Crystal & Symmetry & Functional & Remark & Result \\
\hline
CuTcBr6 & C2/m, monoclinic & r2SCAN+U+rVV10 & - & unit-cell volume (Z = 2) 429.8 Å³; volume per atom 26.86 Å³ \\
SrNb8O14 & Pbam, orthorhombic & r2SCAN meta-GGA & - & unit-cell volume (46 atoms) 566.3 Å³; volume per atom 12.31 Å³ \\
In2O3 & P-3m1 & PET-OMat-S+D3(BJ) (machine-learned potential) & - & unit-cell volume 63.19 Å³; number of atoms in the cell 5 \\
La16FePd31B32C16 & I-42m, tetragonal & DFT (PBEsol) & - & unit-cell volume 2504 Å³; number of formula units Z 2 \\
ordered Si0.5Ge0.5O2 & Cm, monoclinic & rigid-ion Morse (force field) & doubtful & unit-cell volume 469.6 Å³; number of atoms in the cell 24 \\
galena (PbS) & Fm-3m & DFT-LDA & - & unit-cell volume 200.7 Å³; number of atoms in the cell 8 \\
scandium oxide (Sc2O3) & Pbca, orthorhombic & HSE06 hybrid DFT & - & unit-cell volume 457.1 Å³; number of formula units Z 8 \\
In4GaSb3N2 & Imm2 & DFT (PBE) & - & unit-cell volume (20 atoms) 511.3 Å³ \\
tin dioxide (SnO2) & Ama2, orthorhombic & DFT (PBEsol) & - & unit-cell volume 535.7 Å³; number of formula units Z 8 \\
Ga2Al3P2As3 & R3m, rhombohedral & PET-OMAD-S+D3(BJ) (machine-learned potential) & - & unit-cell volume (hexagonal axes, 30 atoms) 635.5 Å³ \\
gamma′-Cu3Al & - & r2SCAN meta-GGA & - & unit-cell volume (Z = 2) 96.64 Å³ \\
CoBe3B2 & P6/mmm, hexagonal & r2SCAN meta-GGA & - & unit-cell volume (6 atoms) 43.32 Å³ \\
Rb2KTcO4 & I-4, tetragonal & MACE-MPA-0 (machine-learned potential) & - & unit-cell volume (Z = 2) 344.4 Å³; volume per atom 21.52 Å³ \\
GaAl2BN4 & I-4, tetragonal & SOGGA & - & unit-cell volume 149.3 Å³; number of formula units Z 2 \\
titanium orthosilicate (TiSiO4) & F-43m, cubic & PET-OMat-S (machine-learned potential) & - & unit-cell volume 503.4 Å³; number of formula units Z 4; volume per atom 20.97 Å³ \\
InGa3S6 & Pc & r2SCAN+rVV10 & - & unit-cell volume 449.4 Å³; number of formula units Z 2 \\
CaPb2Cl6 & P-62m, hexagonal & r2SCAN+rVV10 & - & unit-cell volume 214.5 Å³; number of formula units Z 1 \\
MgPb3Sn2Se6 & P3m1 & PET-OMat-S (machine-learned potential) & - & unit-cell volume (Z = 1) 332.6 Å³ \\
Mo2Rh & Cmme, orthorhombic & DFT (PBEsol) & - & unit-cell volume 177.7 Å³; number of formula units Z 4 \\
GaBNAs & P-6m2, hexagonal & PET-MAD-S 1.6+D3(BJ) (machine-learned potential) & - & unit-cell volume (4 atoms) 68.38 Å³; volume per atom 17.09 Å³ \\
SnGeSi4O12 & C2, monoclinic & SevenNet-0 (machine-learned potential) & - & unit-cell volume (Z = 2) 515.3 Å³ \\
In2NSb & R-3m, rhombohedral & DFT (PBE) & - & unit-cell volume (hexagonal axes) 249.8 Å³; number of formula units Z 3; volume per atom 20.81 Å³ \\
EuAgSF & P4/nmm, tetragonal & DFT (PBEsol) & - & unit-cell volume (Z = 2) 139.4 Å³ \\
RhIn & C2/m & PET-OMat-S (machine-learned potential) & - & unit-cell volume (Z = 4) 139.5 Å³; volume per atom 17.44 Å³ \\
LaGaOSe2 & Pca21, orthorhombic & r2SCAN meta-GGA & - & unit-cell volume 441.0 Å³; number of atoms in the cell 20 \\
Sr2FeRuO6 & P1, triclinic & r2SCAN meta-GGA & - & unit-cell volume 120.4 Å³; number of formula units Z 1 \\
Au3Si & Pmm2, orthorhombic & HISS & - & unit-cell volume (4 atoms) 68.38 Å³ \\
BaCu2F6 & P21/m, monoclinic & r2SCAN meta-GGA & - & unit-cell volume 264.4 Å³; number of atoms in the cell 18; volume per atom 14.69 Å³ \\
HfTaCP & P-6m2, hexagonal & DFT (PBEsol) & - & unit-cell volume 111.0 Å³; number of formula units Z 2 \\
AgMg2AlSe4 & I-42m & DFT-LDA & - & unit-cell volume 388.8 Å³; number of atoms in the cell 16 \\
Mn2GeI6 & P-31m, trigonal & DFT-LDA & - & unit-cell volume 283.2 Å³; number of atoms in the cell 9 \\
SrZnGe2O6 & R-3 & r2SCAN meta-GGA & - & unit-cell volume (hexagonal axes, 30 atoms) 397.2 Å³ \\